DFT results

crystal	symmetry	case	theory	spread of the adsorption energy of O over BEEF-vdW's ensemble [eV]
CuZrSiAs	P4/nmm, No. 129	(0 0 1) surface, slab: large	the study of adsorption in BEEF-vdW (on RPBE's structures)	0.39